{"compound": "CrMoF6", "space_group": "P21/c", "method": "DFT-r2SCAN", "weak magnetisation μ0M [mT]": 48.8}